Computed values

C11H19NO8 in P2_1, monoclinic | r2SCAN+SOC | spin-splitting energy ΔE (VB): 0.00 meV | spin-orbit-induced spin splitting in the conduction band: 0.00 meV
C7H11ClN2OS in C2, monoclinic | r2SCAN+SOC | spin-splitting energy ΔE (VB): 0.00 meV | spin-orbit-induced spin splitting in the conduction band: 0.00 meV
rock-salt TlCl in Fm-3m, cubic | r2SCAN+SOC | spin-splitting energy ΔE (VB): 0.00 meV | linear-in-k valence-band spin-splitting parameter: 0.00 eV Å | spin-orbit-induced spin splitting in the conduction band: 0.00 meV | spin-splitting parameter α of the conduction band: 0.00 eV Å
Sr4Zr3TiO12 in P-1 | r2SCAN+SOC | spin-splitting energy ΔE (VB): 0.00 meV | linear-in-k valence-band spin-splitting parameter: 0.00 eV Å | spin-orbit-induced spin splitting in the conduction band: 0.00 meV | spin-splitting parameter α of the conduction band: 0.00 eV Å
LaSb3S6 in P2_1/m, monoclinic | r2SCAN+SOC | spin-splitting energy ΔE (VB): 0.00 meV | linear-in-k valence-band spin-splitting parameter: 0.00 eV Å | spin-orbit-induced spin splitting in the conduction band: 0.00 meV | spin-splitting parameter α of the conduction band: 0.00 eV Å
BaSn2IF5 in Pmma, orthorhombic | r2SCAN+SOC | spin-splitting energy ΔE (VB): 0.00 meV | linear-in-k valence-band spin-splitting parameter: 0.00 eV Å | spin-orbit-induced spin splitting in the conduction band: 0.00 meV | spin-splitting parameter α of the conduction band: 0.00 eV Å
Cu6Hg3As4S12 in R3 | r2SCAN+SOC | spin-splitting energy ΔE (VB): 0.00 meV | linear-in-k valence-band spin-splitting parameter: 0.07 eV Å | spin-orbit-induced spin splitting in the conduction band: 0.00 meV | spin-splitting parameter α of the conduction band: 0.06 eV Å
C17H15NO4S in P-1, triclinic | r2SCAN+SOC | spin-splitting energy ΔE (VB): 0.00 meV | linear-in-k valence-band spin-splitting parameter: 0.00 eV Å | spin-orbit-induced spin splitting in the conduction band: 0.00 meV | spin-splitting parameter α of the conduction band: 0.00 eV Å
Pb2SnS2Cl2 in C2/m, monoclinic | r2SCAN+SOC | spin-splitting energy ΔE (VB): 0.00 meV | linear-in-k valence-band spin-splitting parameter: 0.00 eV Å | spin-orbit-induced spin splitting in the conduction band: 0.00 meV | spin-splitting parameter α of the conduction band: 0.00 eV Å
SnSeS in Pmn2_1, orthorhombic | r2SCAN+SOC | spin-splitting energy ΔE (VB): 11 meV | linear-in-k valence-band spin-splitting parameter: 0.19 eV Å | spin-orbit-induced spin splitting in the conduction band: 0.00 meV | spin-splitting parameter α of the conduction band: 0.06 eV Å
Ca3Sn2Si4O14 in C2/c, monoclinic | r2SCAN+SOC | spin-splitting energy ΔE (VB): 0.00 meV | linear-in-k valence-band spin-splitting parameter: 0.00 eV Å | spin-orbit-induced spin splitting in the conduction band: 0.00 meV | spin-splitting parameter α of the conduction band: 0.00 eV Å
BaZnP2O7 in P-1 | r2SCAN+SOC | spin-splitting energy ΔE (VB): 0.00 meV | linear-in-k valence-band spin-splitting parameter: 0.00 eV Å | spin-orbit-induced spin splitting in the conduction band: 0.00 meV | spin-splitting parameter α of the conduction band: 0.00 eV Å
Na2Al2O(BO3)2 in Cc, monoclinic | r2SCAN+SOC | spin-splitting energy ΔE (VB): 2 meV | spin-orbit-induced spin splitting in the conduction band: 0.00 meV
Sr(SH)Cl in C2/m, monoclinic | r2SCAN+SOC | spin-splitting energy ΔE (VB): 0.00 meV | linear-in-k valence-band spin-splitting parameter: 0.00 eV Å | spin-orbit-induced spin splitting in the conduction band: 0.00 meV | spin-splitting parameter α of the conduction band: 0.00 eV Å
PbHClF2 in P21/m | r2SCAN+SOC | spin-splitting energy ΔE (VB): 0.00 meV | linear-in-k valence-band spin-splitting parameter: 0.00 eV Å | spin-orbit-induced spin splitting in the conduction band: 0.00 meV | spin-splitting parameter α of the conduction band: 0.00 eV Å
LiAgMgBr4 in Imma | r2SCAN+SOC | spin-splitting energy ΔE (VB): 0.00 meV | linear-in-k valence-band spin-splitting parameter: 0.00 eV Å | spin-orbit-induced spin splitting in the conduction band: 0.00 meV | spin-splitting parameter α of the conduction band: 0.00 eV Å
cesium scandium chloride (CsScCl4) in Pbcn, orthorhombic | r2SCAN+SOC | spin-splitting energy ΔE (VB): 0.00 meV | linear-in-k valence-band spin-splitting parameter: 0.00 eV Å | spin-orbit-induced spin splitting in the conduction band: 0.00 meV | spin-splitting parameter α of the conduction band: 0.00 eV Å
calcium hafnium oxide (CaHfO3) in Cmcm, orthorhombic | r2SCAN+SOC | spin-splitting energy ΔE (VB): 0.00 meV | linear-in-k valence-band spin-splitting parameter: 0.00 eV Å | spin-orbit-induced spin splitting in the conduction band: 0.00 meV | spin-splitting parameter α of the conduction band: 0.00 eV Å
C4H8N2O6U in C2/c, monoclinic | r2SCAN+SOC | spin-splitting energy ΔE (VB): 0.00 meV | linear-in-k valence-band spin-splitting parameter: 0.00 eV Å | spin-orbit-induced spin splitting in the conduction band: 0.00 meV | spin-splitting parameter α of the conduction band: 0.00 eV Å
francium lanthanum silver bromide (Fr2LaAgBr6) in Fm-3m, cubic | r2SCAN+SOC | spin-splitting energy ΔE (VB): 0.00 meV | linear-in-k valence-band spin-splitting parameter: 0.00 eV Å | spin-orbit-induced spin splitting in the conduction band: 0.00 meV | spin-splitting parameter α of the conduction band: 0.00 eV Å
ordered Cs0.5Rb0.25K0.25I in P2/m, monoclinic | r2SCAN+SOC | spin-splitting energy ΔE (VB): 0.00 meV | linear-in-k valence-band spin-splitting parameter: 0.00 eV Å | spin-orbit-induced spin splitting in the conduction band: 0.00 meV | spin-splitting parameter α of the conduction band: 0.00 eV Å
Ba3SrSn2O6 in P-3m1 | r2SCAN+SOC | spin-splitting energy ΔE (VB): 0.00 meV | linear-in-k valence-band spin-splitting parameter: 0.00 eV Å | spin-orbit-induced spin splitting in the conduction band: 0.00 meV | spin-splitting parameter α of the conduction band: 0.00 eV Å
C18H10Cl2N2O4 in P2_1/c, monoclinic | r2SCAN+SOC | spin-splitting energy ΔE (VB): 0.00 meV | linear-in-k valence-band spin-splitting parameter: 0.00 eV Å | spin-orbit-induced spin splitting in the conduction band: 0.00 meV | spin-splitting parameter α of the conduction band: 0.00 eV Å
K6IBr5 in C2/m, monoclinic | r2SCAN+SOC | spin-splitting energy ΔE (VB): 0.00 meV | linear-in-k valence-band spin-splitting parameter: 0.00 eV Å | spin-orbit-induced spin splitting in the conduction band: 0.00 meV | spin-splitting parameter α of the conduction band: 0.00 eV Å
Na2Nb4O11 in R-3c | r2SCAN+SOC | spin-splitting energy ΔE (VB): 0.00 meV | linear-in-k valence-band spin-splitting parameter: 0.00 eV Å | spin-orbit-induced spin splitting in the conduction band: 0.00 meV | spin-splitting parameter α of the conduction band: 0.00 eV Å
potassium barium tantalum oxide (KBa2Ta3O10) in P4/mmm, tetragonal | r2SCAN+SOC | spin-splitting energy ΔE (VB): 0.00 meV | linear-in-k valence-band spin-splitting parameter: 0.00 eV Å | spin-orbit-induced spin splitting in the conduction band: 0.00 meV | spin-splitting parameter α of the conduction band: 0.00 eV Å
barium bismuth aluminum oxide (Ba2BiAlO6) in R-3m, rhombohedral | r2SCAN+SOC | spin-splitting energy ΔE (VB): 0.00 meV | linear-in-k valence-band spin-splitting parameter: 0.00 eV Å | spin-orbit-induced spin splitting in the conduction band: 0.00 meV | spin-splitting parameter α of the conduction band: 0.00 eV Å
CsNbS3 in P21/m | r2SCAN+SOC | spin-splitting energy ΔE (VB): 0.00 meV | linear-in-k valence-band spin-splitting parameter: 0.00 eV Å | spin-orbit-induced spin splitting in the conduction band: 0.00 meV | spin-splitting parameter α of the conduction band: 0.00 eV Å
CsScP2Se3S4 in C2, monoclinic | r2SCAN+SOC | spin-splitting energy ΔE (VB): 4 meV | spin-orbit-induced spin splitting in the conduction band: 4 meV | spin-splitting parameter α of the conduction band: 0.25 eV Å
C6H9NO6 in Cc | r2SCAN+SOC | spin-splitting energy ΔE (VB): 0.00 meV | spin-orbit-induced spin splitting in the conduction band: 0.00 meV
Rb3Ac(BO3)2 in P-3m1, trigonal | r2SCAN+SOC | spin-splitting energy ΔE (VB): 0.00 meV | linear-in-k valence-band spin-splitting parameter: 0.00 eV Å | spin-orbit-induced spin splitting in the conduction band: 0.00 meV | spin-splitting parameter α of the conduction band: 0.00 eV Å
Na2Tl3GaBr6 in C2/m | r2SCAN+SOC | spin-splitting energy ΔE (VB): 0.00 meV | linear-in-k valence-band spin-splitting parameter: 0.00 eV Å | spin-orbit-induced spin splitting in the conduction band: 0.00 meV | spin-splitting parameter α of the conduction band: 0.00 eV Å